When Sr2OI3 (I4/m) is calculated with r²SCAN+rVV10, the volume of the conventional unit cell is 844.3 Å³ and the number of formula units Z is 4.
When rhombohedral In3BAsSb3 (R3m) is calculated with SG4, the volume of the conventional unit cell (hexagonal axes, Z = 3) is 684.4 Å³.